Computed values

Crystal  Space group  System  Method  Magnetization M [Bohr magnetons per atom]
KRbU2O6  No. 225  +3% uniaxial strain along [111]  sX-LDA  0.2